Calculated properties

cubic antiperovskite Sr3SnO, Mn-on-Sr substitution, growth conditions most conducive to defect formation / r2SCAN+rVV10 with HSE06 band edges / formation energy with Fermi level at valence band top (charge 0): 1.45 eV / formation energy with Fermi level at valence band top (charge -1): 2.03 eV
K2PbBe2F8 (R-3m), holes / r2SCAN + spin-orbit coupling (remark: The holes are so heavy that they may hop rather than move in bands, which the calculation assumes) / Seebeck coefficient at 600 K (doping 1e+18 per cm³): 818 μV/K / Seebeck coefficient at 600 K (doping 1e+19 per cm³): 620 μV/K / Seebeck coefficient at 600 K (doping 1e+20 per cm³): 421 μV/K / Seebeck coefficient at 600 K (doping 1e+21 per cm³): 219 μV/K
Na3AlF6 (I4/mmm) / PET-MAD-S 1.6 (machine-learned potential) / formation energy: -3.3 eV per atom [experiment: Na3AlF6 (cryolite, P21/c): formation enthalpy -792.76 kcal/mol (powder, 298.15 K, HCl solution calorimetry)]
Ga4CO4 (Cmc21) / HSE06 / computed least direct gap: 4.20 eV / computed band gap with spin-orbit coupling: 4.20 eV
magnesium thiochromite (MgCr2S4) (#227) / r2SCAN shifted to the HSE06 gap / direct absorption at 589 nm: 0.00 per μm / efficiency of an ideal solar cell 0.5 μm thick by direct absorption: 4.7 %
Cu (001) on a SiC (10−10) (4H type) substrate / r2SCAN+rVV10 (remark: this method failed its lab check) / work of separation: 2.94 J/m² / work of adhesion (at most twice the metal's surface energy): 2.94 J/m² / contact angle: 63 degrees [experiment: Cu on SiC: work of adhesion 0.036 J/m² (ceramic, 1408 K, liquid metal, hot-pressed SiC, sessile drop contact angle)]
Sr2AuSb (#225) / r2SCAN+rVV10 / rms displacement along one axis at 0 K (Sr): 0.046 Å / rms displacement along one axis at 0 K (Au): 0.049 Å / rms displacement along one axis at 0 K (Sb): 0.041 Å
Rb2SrP2O6 (#12) / r²SCAN / distance to the next valence band: 0.57 eV
MgScCuZn (#216) / r²SCAN / density of states within about 0.4 eV of the Fermi level: 0.473 states/eV per atom
LaZn3Si (I4mm) / PBEsol / lowest optical phonon at the zone centre (negative if imaginary): 92.28 cm⁻¹
Zr6P2N (C2/m) / r²SCAN / volume: 18 Å³ per atom
4H-SiC covered by a-Al0.6Y0.4O0.91N0.39 / r2SCAN with hybrid band edges (remark: a learned potential made the glass) / hole barrier: 1.08 eV